Computed values

We ran DFT (r2SCAN) on MnScGe [#189] and found that its largest atomic moment is 3.56 μB, its magnetisation is 0.00 T, its size of the spin polarisation at Fermi level is 0.00 % and its lead of parallel spins over the best other order is -52 meV per magnetic atom.